Computed values

[r2SCAN+rVV10 with HSE06 band edges] Fm-3m RaF2(111) on Fd-3m Ge(111): valence offset (film less substrate) = -4.89 eV, conduction offset (film less substrate) = 2.24 eV
[HSE06] Cs2HgMnCl6 in Fm-3m: computed band gap = 1.70 eV
[GAM] γ-TiCu in P4/nmm, +2.4% biaxial strain in the (100) plane, other dimensions held: density of states within about 0.2 eV of the Fermi level = 0.673 states/eV per atom, mean Fermi velocity = 3.488 10⁵ m/s, energy relative to the unstrained cell = 11.76 meV/atom, mean in-plane stress, positive in tension = 5.440 GPa
[r2SCAN+rVV10 with HSE06 band edges] hexagonal MoTe2(0001) with a rhombohedral IrF3(0001) overlayer: valence offset (film less substrate) = -0.378 eV, conduction offset (film less substrate) = 1.64 eV
[r2SCAN] NpNbO4 in C2/c: energy above hull = 0.0 meV/atom, cohesive energy = 6.97 eV/atom, density = 8.19 g/cm³, formation energy with spin-orbit coupling = -3.241 eV/atom
[MACE-MPA-0+D3(BJ) (machine-learned potential)] teepleite (Na2H4BO4Cl): formation energy = -1.80 eV per atom
[r2SCAN+rVV10 shifted to the HSE06 gap] GaSnO2Cl in P21/m: onset of direct absorption at 1 per μm = 4.15 eV, computed onset above band gap = 0.16 eV, onset of direct absorption at 10 per μm = 4.63 eV, direct absorption at 589 nm = 0.00 per μm, efficiency of an ideal solar cell 0.5 μm thick by direct absorption = 0.0 %
[r2SCAN] Y2MoO5 in C2/m: density = 5.56 g/cm³, energy above competing phases = 22 meV/atom, cohesive energy = 6.76 eV/atom
[r2SCAN] Tb4N2Se3 in C2/m, T/K = 600: lattice thermal conductivity = 2.4 W/(m K), isotopically pure lattice thermal conductivity = 2.4 W/(m K), lattice thermal conductivity in 100 nm grains = 1.8 W/(m K), lattice thermal diffusivity = 1.4 mm²/s, isochoric heat capacity = 1.73 MJ/(m³ K), heat capacity weighted anharmonic linewidth percent of frequency = 2.3
[r2SCAN+rVV10 with HSE06 band edges] AgZnInTe3 in Cm, Pm_Ag center, defect formation energy minimized over growth conditions (remark: further charges may be stable): formation energy with Fermi level at valence band top (charge +2) = 1.51 eV, formation energy with Fermi level at valence band top (charge +1) = 2.44 eV, formation energy with Fermi level at valence band top (charge 0) = 3.05 eV
[r2SCAN+rVV10] YBiTe3 in R3m, T/K = 300: median speed (heat carriers along the worst direction) = 1.0 km/s, median lifetime (heat carriers along the worst direction) = 71 ps
[r2SCAN] Ir2In2B in Immm: field gradient Vzz (In) = -8.60 ×10²¹ V/m², field gradient's asymmetry (In) = 0.12, quadrupole coupling size (In) = 161 MHz, highest NQR line (In) = 26.7 MHz, field gradient Vzz (B) = 2.72 ×10²¹ V/m²
[r2SCAN] Mn2FeNi in P4mm: largest spin moment within a sphere = 3.70 μB
[r2SCAN-L] Y2TaNbSi2 in P-4m2, Y_i^0 center, 24 atoms per supercell, pure elements as reference (remark: doubtful: it includes the strain energy of another functional's geometry): formation energy = 3.98 eV
[r2SCAN+rVV10 on a learned potential's paths] Ca5Sn2As6 in Pbam, Ca vacancy (V_Ca) diffusion, ion charge: 2, path: the easiest that leads in all three directions: migration barrier in all three directions = 1.56 eV
[HSE06] Ba4P2Te in I-42d: computed least direct gap = 1.85 eV
[r2SCAN with HSE06 band edges] tetragonal BaTiO3 in P4mm, F on O's site, site 1b at 0.5 0.5 0.04 (remark: further charges may be stable; By its imaginary polar vibration the perfect crystal would distort at 0 K, and these numbers are for the undistorted form): transition level below conduction band (+1/0) = 0.00 eV
[HSE06] TaTi7N4 in Imma, pair in the middle configuration: density of states within about 0.4 eV of the Fermi level = 0.345 states/eV per atom
[r2SCAN] Fe4CoRhSi2 in P-4m2: unscreened plasma energy of free electrons = 4.41 eV, lowest plasmon = 21.17 eV, plasmonic quality −ε1/ε2 at 633 nm = 0.03, sunlight absorbed by an opaque piece = 43 %, daylight through a 10 nm film = 18 %, width of hyperbolic range = 0.00 eV
[r2SCAN] NbCoRhCu in F-43m: formation energy = -0.17 eV per atom
[r2SCAN] LaNi5Ge3 in Cmcm: states at the Fermi level per eV per atom of its element (La 5d) = 0.52, states at the Fermi level per eV per atom of its element (La 4f) = 0.072, states at the Fermi level per eV per atom of its element (Ni 3d) = 0.57, states at the Fermi level per eV per atom of its element (Ge 4s) = 0.031, states at the Fermi level per eV per atom of its element (Ge 4p) = 0.35
[r2SCAN] Al2CrS4 in Fd-3m: largest atomic moment = 3.27 μB, magnetisation = 0.36 T, size of the spin polarisation at Fermi level = 100 %, lead of parallel spins over the best other order = 30 meV per magnetic atom
[r2SCAN] U4TiO4Se4 in C2/m: site moments (Ti) = 0.72 μB
[HSE06] Ag2ZnGeTe4 in I-4, (110) surface, ending in AgGeTe2 over Te, from the bulk band edges: surface ionization energy = 4.95 eV